Computed values

According to r2SCAN+U, SrLaCoO4 (Cmcm) has an rms vibrational amplitude of Co in the a direction at 298 K of 0.048 Å, a square root of the b-axis mean-square displacement of Co at 298 K of 0.059 Å, an rms vibrational amplitude of cobalt in the c direction at 298 K of 0.048 Å, an rms vibrational amplitude of O in the a direction at 298 K of 0.084 Å, a square root of the b-axis mean-square displacement of O at 298 K of 0.088 Å and an rms vibrational amplitude of oxygen in the c direction at 298 K of 0.083 Å.

At the DFT (r2SCAN) level, KFe2Se3 (Cmcm) shows an rms vibrational amplitude of K in the a direction at 298 K of 0.208 Å, a square root of the b-axis mean-square displacement of K at 298 K of 0.258 Å, an rms vibrational amplitude of potassium in the c direction at 298 K of 0.196 Å, an rms vibrational amplitude of Fe in the a direction at 298 K of 0.126 Å, a square root of the b-axis mean-square displacement of Fe at 298 K of 0.153 Å and an rms vibrational amplitude of iron in the c direction at 298 K of 0.110 Å.

At the DFT (r2SCAN) level, Ba2Cu2Cd2S5 (C2/m) shows an rms vibrational amplitude of Ba in the a direction at 298 K of 0.107 Å, a square root of the b-axis mean-square displacement of Ba at 298 K of 0.093 Å, an rms vibrational amplitude of barium in the c direction at 298 K of 0.125 Å, an rms vibrational amplitude of Cu in the a direction at 298 K of 0.159 Å, a square root of the b-axis mean-square displacement of Cu at 298 K of 0.123 Å and an rms vibrational amplitude of copper in the c direction at 298 K of 0.139 Å.

At the DFT (r2SCAN) level, sillimanite-type LiZn(SO4)F shows an rms vibrational amplitude of S in the a direction at 298 K of 0.086 Å, a square root of the b-axis mean-square displacement of S at 298 K of 0.075 Å, an rms vibrational amplitude of sulfur in the c direction at 298 K of 0.090 Å, an rms vibrational amplitude of O in the a direction at 298 K of 0.120 Å, a square root of the b-axis mean-square displacement of O at 298 K of 0.112 Å and an rms vibrational amplitude of oxygen in the c direction at 298 K of 0.114 Å.